According to PBEsol+DMFT at 600 K with a fixed double counting, paramagnetic, monoclinic Fe$_{5}$Ga$_{2}$Si in C2/m (double counting: fixed, bands: pbesol, kelvin: 600) has a band gap of the paramagnetic state from DMFT of 0.0 eV, a long-time local moment from DMFT of 2.18 μ_B and a max. local √⟨m_z²⟩ (DMFT) of 2.53 μ_B.